When orthorhombic Cu2Ag6Fe [Fmmm] is calculated with EAM (force field), the unit cell volume is 564.0 Å³ and the number of atoms in the cell is 36.
We ran SevenNet-0 (machine-learned potential) on rhombohedral InCdScO4 [R3m] and found that its unit cell volume (hexagonal axes, 21 atoms) is 298.4 Å³.
We ran GFN1-xTB (tight binding) on Ga2SiO5 [Pnma] and found that its unit cell volume is 390.9 Å³ and its number of formula units Z is 4.
When monoclinic CrAgSTe [Cm] is calculated with LDA, the unit cell volume (8 atoms) is 159.6 Å³.
When orthorhombic FeO [Ama2] is calculated with r²SCAN+U, the unit cell volume is 189.4 Å³, the number of formula units Z is 8 and the volume per atom is 11.84 Å³.
We ran r2SCAN on monoclinic NbTi5C6 [C2/m] and found that its unit cell volume (Z = 2) is 247.9 Å³.
We ran MS2 on tetragonal Ru2HfGe [P4/mmm] and found that its unit cell volume is 59.43 Å³ and its number of formula units Z is 1.
We ran PBE+U on cubic Ir4Co3BaO12 [Im-3] and found that its unit cell volume is 446.8 Å³ and its number of formula units Z is 2.
When RuV2O5 [Pc] is calculated with r²SCAN+U, the unit cell volume (Z = 4) is 331.8 Å³.
We ran HSE06 on orthorhombic Ti2ZrO6 [Pnma] and found that its unit cell volume (Z = 4) is 376.9 Å³.
We ran PBEsol+SOC on tetragonal ZnPbTe2 [P-4m2] and found that its unit cell volume is 144.2 Å³ and its number of formula units Z is 1.
When SrBa2F6 [P-3m1] is calculated with r2SCAN, the unit cell volume (Z = 1) is 167.4 Å³.
When trigonal Mg2SrN2 [P-3m1] is calculated with HSEsol, the unit cell volume is 69.80 Å³ and the number of formula units Z is 1.
When 3R-ScCuO2 is calculated with SevenNet-0 (machine-learned potential), the unit cell volume (hexagonal axes, 12 atoms) is 156.6 Å³.
When α-cristobalite GeO2 is calculated with HSE06, the unit cell volume is 187.4 Å³ and the number of formula units Z is 4.
When triclinic Cu2TiO6Se [P-1] is calculated with r²SCAN+rVV10, the unit cell volume is 246.4 Å³, the number of atoms in the cell is 20 and the volume per atom is 12.32 Å³.